First-principles data

crystal; symmetry; theory; remark; result
Ni6InPdSn3Sb; Pmm2; PBEsol; -; "unit cell volume 195.5 Å³; number of formula units Z 1"
CaPbNb2O6; P4mm; PBEsol; -; "cell volume 129.6 Å³; number of atoms in the cell 10; volume per atom 12.96 Å³"
Cu2InAlOSe3; P1; r2SCAN; -; "unit cell volume (Z = 1) 158.6 Å³; volume per atom 19.82 Å³"
MgVO2; I4_1/amd; r2SCAN; -; "unit cell volume 153.9 Å³; number of formula units Z 4"
Re2Ru5B13; P-6m2; r2SCAN; -; conventional cell volume (Z = 1) 180.8 Å³
PbCl2-type thorium(IV) sulfide; Pnma; HSE06; -; "volume of the conventional unit cell 267.6 Å³; number of formula units Z 4; volume per atom 22.30 Å³"
BaMgAg2Al2; P-3m1; r2SCAN; -; unit cell volume (Z = 1) 144.5 Å³
AlIn3Ga6P10; P1; MACE-MPA-0+D3(BJ) (machine-learned potential); -; "cell volume V 437.7 Å³; number of atoms in the cell 20"
CdI3; Pmmn; r2SCAN+D4; -; "unit cell volume 346.5 Å³; number of atoms in the cell 8; volume per atom 43.31 Å³"
SnCdTe2; R-3m; PET-MAD-S 1.6 (machine-learned potential); -; unit cell volume (hexagonal axes, Z = 3) 362.7 Å³
Cs2Zn3GeAs4; C222; r2SCAN+rVV10; -; "unit cell volume 511.8 Å³; number of atoms in the cell 20; volume per atom 25.59 Å³"
Ni2PtAu9; C2/m; HSE06; doubtful; volume of the unit cell (Z = 2) 398.5 Å³
MgAu2HfO4; Pbcn; r2SCAN; -; unit-cell volume (32 atoms) 433.0 Å³
YLuB4C4; P4/m; PET-MAD-S 1.6 (machine-learned potential); -; unit-cell volume (Z = 1) 100.3 Å³
MgLa2InN; P4/mmm; r2SCAN-L; -; "cell volume 119.4 Å³; number of formula units Z 1"
HfTa2CrC3; R3m; PET-OMat-S (machine-learned potential); -; "conventional cell volume (hexagonal axes) 251.5 Å³; number of formula units Z 3"
LaNiGeN; P4/nmm; r2SCAN; -; "unit cell volume 128.2 Å³; number of formula units Z 2"
AuGaS2; I-42d; PET-MAD-S 1.6 (machine-learned potential); -; conventional cell volume (Z = 4) 337.7 Å³
Zn3P6N12Cl; R3m; r2SCAN; -; unit cell volume (hexagonal axes, Z = 3) 837.5 Å³
Be2Cd2SeTe3; R3m; PBE; -; "volume of the unit cell (hexagonal axes) 662.2 Å³; number of atoms in the cell 24; volume per atom 27.59 Å³"
ZnCo; Pm-3m; r2SCAN; -; "cell volume 23.49 Å³; number of formula units Z 1"
YZrCu2Ga2; P-6m2; PBEsol; -; "unit cell volume 104.6 Å³; number of atoms in the cell 6"
CoMn2F6; P-1; r2SCAN+U; -; volume of the unit cell (18 atoms) 226.3 Å³
AlPGeS; P3m1; r2SCAN+D3(BJ); -; conventional cell volume (Z = 1) 87.13 Å³